Calculated properties

When CuNiPtO$_4$ (Imma) is calculated with r2SCAN+U, the D$_{calc}$ is 8.31 g/cm^3 and the density of states at the Fermi level is 0.414 per eV per atom. When Pb2O3 (P21/c) is calculated with r2SCAN, the D$_{calc}$ is 9.82 g/cm^3, the signed distance to the hull of all other phases (positive above) is 9 meV/atom and the crystal binding energy relative to isolated atoms is 3.93 eV/atom. Measurements on it find a density of 10.05 g/cm³ (298 K). We ran r2SCAN on Li$_2$Sn(OH)$_6$ (P2$_1$/c) and found that its D$_{calc}$ is 3.07 g/cm^3, its signed distance to the hull of all other phases (positive above) is -6 meV/atom and its crystal binding energy relative to isolated atoms is 3.98 eV/atom. When Mn$_3$ZrS$_5$ (Cmcm) is calculated with r2SCAN+rVV10, the D$_{calc}$ is 4.25 g/cm^3, the signed distance to the hull of all other phases (positive above) is 40 meV/atom and the crystal binding energy relative to isolated atoms is 4.82 eV/atom. We ran r2SCAN on Ag3HfF8 (Pm-3m) and found that its D$_{calc}$ is 6.75 g/cm^3. We ran r2SCAN on Fe4Co8Al3P (R-3m) and found that its D$_{calc}$ is 7.45 g/cm^3, its signed distance to the hull of all other phases (positive above) is 12 meV/atom, its crystal binding energy relative to isolated atoms is 4.79 eV/atom and its density of states at the Fermi level is 0.17 per eV per atom. When beta-Sr$_2$SiO$_4$ (P2$_1$/c) is calculated with r2SCAN, the D$_{calc}$ is 4.54 g/cm^3, the signed distance to the hull of all other phases (positive above) is -59 meV/atom and the crystal binding energy relative to isolated atoms is 6.10 eV/atom. In the lab, Sr2SiO4 (orthorhombic, Pnma) shows a density of 4.5 g/cm³ (298 K). When ordered CdTe$_{0.8}$Se$_{0.2}$ (I$\bar{4}$) is calculated with r2SCAN+rVV10, the D$_{calc}$ is 5.74 g/cm^3, the signed distance to the hull of all other phases (positive above) is 37 meV/atom and the crystal binding energy relative to isolated atoms is 2.44 eV/atom. We ran r2SCAN+rVV10 on amorphous Si95Ge5 oxide (remark: a learned potential made the glass; the cells have voids) and found that its material density is 2.24 g/cm^3. We ran r2SCAN+rVV10 on SrCuTe2Se4 (I-42m) and found that its D$_{calc}$ is 5.76 g/cm^3. We ran r2SCAN on kagome Fe$_3$Sn$_2$ and found that its D$_{calc}$ is 8.19 g/cm^3, its signed distance to the hull of all other phases (positive above) is 70 meV/atom, its crystal binding energy relative to isolated atoms is 4.03 eV/atom and its density of states at the Fermi level is 0.53 per eV per atom. When CuPdO$_2$ (Pmmm) is calculated with r2SCAN, the D$_{calc}$ is 7.19 g/cm^3, the crystal binding energy relative to isolated atoms is 4.08 eV/atom and the density of states at the Fermi level is 0.281 per eV per atom. We ran r2SCAN+rVV10 on (In$_2$O$_3$)$_{0.42}$(ZnO)$_{0.473}$(Al$_2$O$_3$)$_{0.107}$ glass (remark: a learned potential made the glass) and found that its material density is 6.105 g/cm^3, its elastic modulus (E) is 107.125 GPa, its average cation CN is 5.047, its average bond length is 2.070 angstrom and its energy of formation is -1.920 eV/atom. When Ti10O13N3 (Cm) is calculated with r2SCAN, the D$_{calc}$ is 4.34 g/cm^3, the signed distance to the hull of all other phases (positive above) is 45 meV/atom, the crystal binding energy relative to isolated atoms is 6.71 eV/atom and the density of states at the Fermi level is 0.20 per eV per atom. We ran r2SCAN on sanmartinite (ZnWO$_4$) and found that its D$_{calc}$ is 7.91 g/cm^3, its signed distance to the hull of all other phases (positive above) is -54 meV/atom and its crystal binding energy relative to isolated atoms is 5.61 eV/atom. As measured, it has a density of 7.872 g/cm³ (sanmartinite (wolframite type), 298 K, X-ray density, X-ray diffraction). When GeRuSi (Pnma) is calculated with r2SCAN, the D$_{calc}$ is 7.571 g/cm^3, the average distance from each atom to its closest neighbor is 2.453 angstrom, the lattice parameter a is 5.926 angstrom, the length of lattice vector b is 4.288 angstrom, the lattice constant c is 6.966 angstrom and the mean distance between the germanium site and the 16 closest atoms is 3.035 angstrom. When HfReC$_2$ (P6$_3$/mmc) is calculated with r2SCAN, the D$_{calc}$ is 14.58 g/cm^3, the crystal binding energy relative to isolated atoms is 7.50 eV/atom and the density of states at the Fermi level is 0.503 per eV per atom. We ran r2SCAN on TlIn8Pb2 (C2/m) and found that its D$_{calc}$ is 8.38 g/cm^3, its crystal binding energy relative to isolated atoms is 2.43 eV/atom and its density of states at the Fermi level is 0.457 per eV per atom. We ran r2SCAN on Mg5PdAl (P4/mmm) and found that its D$_{calc}$ is 2.971 g/cm^3, its average distance from each atom to its closest neighbor is 2.793 angstrom, its lattice parameter a is 4.495 angstrom, its lattice constant c is 7.052 angstrom and its mean distance between the aluminum site and the 12 closest atoms is 3.080 angstrom. We ran r2SCAN+rVV10 on Ti$_2$NbPd (P4/mmm) and found that its D$_{calc}$ is 7.55 g/cm^3, its signed distance to the hull of all other phases (positive above) is 16 meV/atom, its crystal binding energy relative to isolated atoms is 5.59 eV/atom and its density of states at the Fermi level is 0.77 per eV per atom. When MgTaIr$_2$ (Fm$\bar{3}$m) is calculated with r2SCAN, the D$_{calc}$ is 15.81 g/cm^3, the average distance from each atom to its closest neighbor is 2.720 angstrom, the lattice parameter a is 6.281 angstrom and the mean distance between the iridium site and the 8 closest atoms is 2.720 angstrom. We ran r2SCAN on NiB$_3$ (I4/mmm) and found that its D$_{calc}$ is 5.20 g/cm^3, its signed distance to the hull of all other phases (positive above) is 308 meV/atom, its crystal binding energy relative to isolated atoms is 5.62 eV/atom and its density of states at the Fermi level is 0.26 per eV per atom. When YZr (Pbcm) is calculated with r2SCAN, the D$_{calc}$ is 5.25 g/cm^3, the signed distance to the hull of all other phases (positive above) is 64 meV/atom, the crystal binding energy relative to isolated atoms is 4.84 eV/atom and the density of states at the Fermi level is 0.89 per eV per atom. We ran r2SCAN on FeCo2Ge2 (Pmma) and found that its D$_{calc}$ is 8.39 g/cm^3, its signed distance to the hull of all other phases (positive above) is 111 meV/atom, its crystal binding energy relative to isolated atoms is 4.42 eV/atom and its density of states at the Fermi level is 0.71 per eV per atom.